Calculated properties

Within r2SCAN, Sc2Zr2CBi2 (I4/mmm) is found to have a colour CIELAB (L*) of 71, a colour CIELAB (a*) of -5, a colour CIELAB (b*) of 6 and a colour CIELAB (C*) of 8. A randomly mixed alloy of Ge0.875Zn0.125Se (Pnma) was studied in r2SCAN+rVV10, where its energy of formation equals -0.24 eV/atom. The point defect C_O in orthorhombic zinc platinum oxide ZnPt3O6 (Cmmm) (8p position, fractional coordinates 0.21, 0.37, 0, host decomposition products as atomic reservoirs) was studied in r2SCAN with HSE06 band edges (remark: further charges may be stable), where its formation energy with Fermi level in mid gap equals 4.40 eV. rhombohedral tantalum selenide TaSe2 (R-3m) (+1.6% biaxial strain parallel to (0001)) was studied in OFR2, where its density of states within about 0.2 eV of the Fermi level equals 0.614 states/eV per atom and its mean Fermi velocity equals 4.439 10⁵ m/s. trigonal As1 Ga4 N2 Sb1 (P3m1) was studied in MACE-MPA-0 (machine-learned potential), where its lowest optical phonon at the zone centre (negative if imaginary) equals 28.50 cm⁻¹. Within r2SCAN+rVV10, HfP2S7 (Fddd) is found to have a mean electron mass of 1.70 m_e. Within r2SCAN, tetragonal bismuth copper oxide Bi2CuO4 (I4cm) (at a temperature of 600 K) is found to have a lattice thermal conductivity within one 100 nm grain (a) of 2.1 W/(m K), a lattice thermal conductivity within one 100 nm grain (b) of 2.1 W/(m K) and a lattice thermal conductivity within one 100 nm grain (c) of 2.8 W/(m K). Within HISS, the neutral point defect V_S (next to 3 Ga) in triclinic Ag1 Ga2 I1 S3 (P1) (cell size N_atoms = 35) is found to have a theoretical widest gap near the Fermi level of 1.930 eV and a theoretical gap between filled and empty levels of 1.930 eV. Within LDA, the orthorhombic Ca-Zn-Sn compound Ca6Zn5Sn(100) surface (Immm) (thickness t = 7.7 Å) is found to have a density of states within about 0.2 eV of the Fermi level of 0.697 states/eV per atom. orthorhombic copper magnesium hafnium oxide Cu2MgHfO4 (Pnnm) was studied in r2SCAN, where its energy of formation equals -2.30 eV/atom. orthorhombic calcium zinc tungsten nitride CaZn2WN4 (Pmn21) was studied in r2SCAN shifted to the HSE06 gap, where its refractive index at long wavelengths equals 2.40, its electronic permittivity equals 5.75, its refractive index at 589 nm equals 2.50, its birefringence at long wavelengths equals 0.016, its birefringence at 589 nm equals 0.025 and its Abbe number equals 18. Within MACE-MPA-0 (machine-learned potential), Ca2Zn4Al3Sn (C222) is found to have a transverse speed of sound in a polycrystal of 2.624 km/s and an elastic Debye temperature of 318.1 K.